r2SCAN + spin-orbit coupling gives holes in AlBa₂BiO₆ (Fm3̄m, #225) (remark: The undoped crystal's own electrons and holes change the coefficient by 10 μV/K or more up to 10¹⁸ per cm³ at 300 K, up to 10²⁰ at 600 K and up to 10²⁰ at 900 K, and the second set's often at heavier doping and lower temperature too. Those values, of which some even have their sign reversed, hang on the gap, and on giving electrons and holes the same relaxation time. r2SCAN usually makes a gap too narrow. HSE06 gives these bands a gap of 1.24 eV) an absolute Seebeck coefficient S(T = 600 K) at doping level N = 1e+18 cm⁻³ of -161 uV/K, an absolute Seebeck coefficient S(T = 600 K) at doping level N = 1e+19 cm⁻³ of 108 uV/K, an absolute Seebeck coefficient S(T = 600 K) at doping level N = 1e+20 cm⁻³ of 391 uV/K and an absolute Seebeck coefficient S(T = 600 K) at doping level N = 1e+21 cm⁻³ of 207 uV/K.
HSE06 hybrid DFT gives Hg3Zn2Te5 (I-4m2) a lattice parameter a of 4.516 Å, a lattice parameter c of 32.06 Å, a theoretical density of 6.962 g/cc, an average distance from each atom to its closest neighbor of 2.742 Å and a closest atom–atom distance of 2.687 Å.
r2SCAN meta-GGA predicts that YRuP (Pnma) has a principal component of the electric field gradient at the phosphorus site of 1.51 ×10²¹ V/m² and a (V_xx − V_yy)/V_zz at the P site of 0.12.
r2SCAN+rVV10 gives CuInSe₂(110) covered by AlAs(110), lattice match 2 an ideal work of separation of 0.64 J m⁻², a shortest interatomic distance across the interface of 2.33 Å and an interface dipole of -0.06 eV.
r2SCAN+U predicts that F₄LiTi (Cmmm, #65) has a mean-field transition temperature T_MF of 8.6 K, an asymptotic Curie temperature of -8.9 K, an energy width of the spin-wave spectrum of 4.4 meV, a maximum spin-wave velocity of 2.1 km/s and a lowest spin-wave speed c_min of 0.31 km/s.
r2SCAN+rVV10 gives AgAuF4 (C2/c) an energy above the convex hull of 42 meV atom⁻¹, a cohesive energy per atom of 3.01 eV atom⁻¹, a theoretical density of 7.79 g/cc and a heat of formation with spin-orbit effects included of -1.267 eV atom⁻¹.
r2SCAN meta-GGA gives Al₄Ge₂PtSr (P4/mmm, #123) a magnetic moment of 0.00 μB/atom.
r2SCAN meta-GGA gives the 119Sn Mössbauer spectrum of NiO₆SnTe (P3̄1c, #163) an isomeric shift of Sn referred to CaSnO₃ or SnO₂ of 0.05 mm/s, a ΔE_Q(Sn) of 0.05 mm/s, a principal component of the electric field gradient at the tin site of -0.60 ×10²¹ V/m² and a (V_xx − V_yy)/V_zz at the Sn site of 0.00.
r2SCAN+rVV10 gives livingstonite (HgS₈Sb₄) an average Bader volume per Hg atom of 25.5 Å3, an average Bader volume per Sb atom of 21.3 Å3 and an average Bader volume per S atom of 25.3 Å3.
HSE06 hybrid DFT gives the Ba₂Cu₃LiO₆ (001) surface (Fmmm, #69) (terminated by 2 Ba over 2 O, from the bulk band edges) (remark: The ionisation energy lies outside the usual range, so it may be wrong) a surface IP of 1.31 eV.
r2SCAN meta-GGA predicts that Hf₃Sn (P6₃/mmc, #194) has an imaginary part of the interband dielectric function at 3 eV of 13 and an imaginary part of the interband dielectric function at 5 eV of 11.
r2SCAN+U gives BaEr₂NiO₅ (Immm, #71) (at T = 300 K) a frequency ω at which the normalized cumulative κ_L of 100 nm grains reaches 50% of 79 cm-1 and a frequency ω at which the normalized cumulative κ_L of 100 nm grains reaches 90% of 299 cm-1.
DFT-LDA gives IrLi₂Na₂O₄ (C2/m, #12) (remark: doubtful: it includes the strain energy of another functional's geometry) an E_f of -1.69 eV atom⁻¹.
r2SCAN meta-GGA predicts that Fe₈Ir (I4/mmm, #139) has an ε′(633 nm) of -1.9 and an ε″(633 nm) of 20.
r2SCAN+DMFT at 600 K with a fixed double counting predicts that C₄Co₃LiY₄ (Fmmm, #69) (double counting: fixed, bands: r2scan, kelvin: 600) has a proportion of states on the magnetic ions at the poorer edge of the DMFT band gap, defined as 0 if the gap is absent or set by a broad band of 0.00 %.
r2SCAN meta-GGA predicts that Ni5CuGa3 (P63/mcm) has an E_f of -0.29 eV atom⁻¹.
r2SCAN meta-GGA predicts that a dilute Si solute in cubic niobium carbide (remark: it replaces Nb) has a solution energy referenced to the solute chemical potential at saturation of 2.70 eV and a ΔV on adding the solute of -4.4 Å³ per solute atom.
r2SCAN+U gives CaCoAs2O7 (P21/c) an electron effective mass m* of 0.49 m_0.
r2SCAN meta-GGA gives the Cu₂Mg (100) surface (Fd3̄m, #227) (terminated by a half-occupied layer of Mg over 2 Cu) a surface energy per unit area of 1.43 J m⁻².
r2SCAN+U gives potassium manganese fluoride (I4/mcm, #140) a theoretical E_g (direct) of 4.25 eV.
r2SCAN+rVV10 predicts that Al₂Br₈GaRb (R3̄, #148) has an energy above the convex hull of 9 meV atom⁻¹, a cohesive energy per atom of 3.24 eV atom⁻¹ and a theoretical density of 3.60 g/cc.
PET-OMAD-S (machine-learned potential) predicts that Cd₃Hg₂Se₂Te₃ (R3m, #160) has a lowest q = 0 optical phonon frequency ν_opt (minus sign if imaginary) of 16.29 cm-1.
r2SCAN meta-GGA predicts that AgPbY (P6̄2m, #189) has an α_s (opaque sample) of 48 %, a light transmittance τ_v of a 10 nm layer of 20 %, a hyperbolic spectral bandwidth Δ(ħω) of 0.00 eV and an avg. Im ε_inter for λ from 800 to 2500 nm of 22.
r2SCAN+rVV10 predicts that BaSnO₃(100) covered by NaYS₂(101̄4) has a work of separation W_sep of 2.04 J m⁻², a shortest interatomic distance across the interface of 2.44 Å and an interface dipole of 0.525 eV.